Computed values

Q: What does r2SCAN + spin-orbit coupling give for NbI2Br2 [Immm]?
A: The valence spin splitting is 0.00 meV, the valence spin splitting coefficient α is 0.00 eV Å, the conduction spin splitting is 0.00 meV and the conduction spin splitting coefficient α is 0.00 eV Å.

Task: estimate the r2SCAN+rVV10 result for Sm2PmRb3S6 [C2/m].
Answer: mean electron mass 0.55 m_e

Q: What does DFT-r2SCAN give for Cu2Y3Mg4 [C2/m]?
A: The lattice constant a is 15.62 Å, the lattice constant b is 3.578 Å, the lattice constant c is 7.671 Å, the density is 3.821 g/cm³, the mean distance to the nearest neighbour is 2.778 Å and the β of the conventional cell is 95.21 °.

Task: estimate the DFT-r2SCAN result for Pt5RhNi4 [P4/mmm].
Answer: calculated band gap 0.00 eV

Q: What does r2SCAN+U shifted to the HSE06 gap give for Mn2Na2Cl3F3 [R32]?
A: The refractive index at 589 nm (across c) is 1.65 and the refractive index at 589 nm (along c) is 1.63.

Q: What does DFT-r2SCAN give for ordered TiTe0.5Se0.5 [P21/c]?
A: The states at the Fermi level per eV per atom of its element (Ti 3d) is 0.98, the states at the Fermi level per eV per atom of its element (Te 5s) is 0.005, the states at the Fermi level per eV per atom of its element (Te 5p) is 0.12 and the states at the Fermi level per eV per atom of its element (Se 4p) is 0.063.

Task: estimate the r2SCAN + spin-orbit coupling result for holes in BaTiV2O8 [C2/m].
Answer: highest power factor over relaxation time (300 K) 9.4 ×10¹⁰ W/(m K² s), highest power factor over relaxation time (600 K) 16 ×10¹⁰ W/(m K² s) and highest power factor over relaxation time (900 K) 20 ×10¹⁰ W/(m K² s)

Task: estimate the DFT-r2SCAN result for ordered Ga0.7Al0.3 [P-1].
Answer: nearest neighbours (Ga–Ga) 2.62 Å and nearest neighbours (Ga–Al) 2.68 Å

Q: What does N12 give for ordered NaBa0.5Sr0.5Sb [P-4m2] (remark: without LO-TO splitting)?
A: The top optical phonon is 158 cm-1.

Q: What does r2SCAN+D4 give for orthorhombic diruthenium trisilicide?
A: The calculated least direct gap is 0.66 eV.
Measurements on it find a band gap of 1.04 eV (orthorhombic, single crystal).

Q: What does DFT-r2SCAN give for Ba2LaBiO6 [Fm-3m]?
A: The electrons per atom (filled shells, Ba 5p) is 5.9, the band centre from the valence band top (filled shells, Ba 5p) is -11.29 eV, the electrons per atom (filled shells, La 5d) is 1.4, the band centre from the valence band top (filled shells, La 5d) is -2.11 eV, the electrons per atom (filled shells, La 4f) is 0.3 and the band centre from the valence band top (filled shells, La 4f) is -1.11 eV.

Q: What does DFT-r2SCAN give for SnGa4Ag [C2/m]?
A: The volume is 20.7 Å³/atom.

Task: estimate the HSE06 + spin-orbit coupling result for p-type carriers in BiAgSr2 [Fm-3m].
Answer: Seebeck coefficient at 900 K (doping 1e+18 per cm³) -37 μV/K, Seebeck coefficient at 900 K (doping 1e+19 per cm³) -24 μV/K, Seebeck coefficient at 900 K (doping 1e+20 per cm³) 81 μV/K and Seebeck coefficient at 900 K (doping 1e+21 per cm³) 86 μV/K

Q: What does r2SCAN+U give for CrBa2F6 [Cmce]?
A: The other spins edge below the valence band top is 4.56 eV and the other spins edge above the conduction band bottom is 0.50 eV.

Q: What does DFT-r2SCAN give for ScAu8Zn2 [C2/m]?
A: The resistivity times mean free path along worst axis is 22.0 ×10⁻¹⁶ Ω m².

Q: What does DFT-r2SCAN give for ZnPt5 [Cmmm]?
A: The mean Bader basin volume (Pt) is 16.0 Å³ and the mean Bader basin volume (Zn) is 9.6 Å³.

Task: estimate the DFT-r2SCAN result for Sc4AsP2Se [P2/m].
Answer: interband ε2 (0.5 eV) 2.6, interband ε2 (0.75 eV) 0.87, interband ε2 (1 eV) 2.4, interband ε2 (1.25 eV) 5.1, interband ε2 (1.5 eV) 7.6 and interband ε2 (2 eV) 8.6

Q: What does DFT-HSE06 give for SnSe3 [P4/nmm]?
A: The elastic constant C33 is 18.61 GPa, the elastic constant C44 is 3.23 GPa and the Poisson's ratio (Hill average) is 0.267.

Task: estimate the PBEsol+DMFT result for a two-dimensional structure of Ga2Mn2Se5 (2L, θ = 0°, Se aligned over a deeper Se atom).
Answer: calculated band gap 0.57 eV

Task: estimate the r2SCAN with HSE06's shift result for melt-quenched amorphous Ge37As30S33 (remark: a learned potential made the glass).
Answer: refractive index at 1550 nm 3.507

Q: What does DFT-r2SCAN give for GaTa5B2 [I4/mcm]?
A: The bulk modulus is 236 GPa.

Q: What does DFT-r2SCAN give for Pt2Cu3 [R-3m]?
A: The volume is 13.3 Å³/atom.

Task: estimate the DFT-HSE06 result for a defect pair of a vacant Ga site and Te on the Sb site (Va_Ga–Te_Sb) in cubic gallium(III) antimonide.
Answer: net spin moment (charge 0) 0 μB, net spin moment (charge -1) 1 μB and net spin moment (charge -2) 0 μB

Task: estimate the r2SCAN+U result for Ti3Fe2P6O24Te [P1].
Answer: mean Bader charge (Fe) 1.57 e, mean Bader charge (Ti) 2.29 e, mean Bader charge (P) 3.90 e, mean Bader charge (O) -1.50 e and mean Bader charge (Te) 2.56 e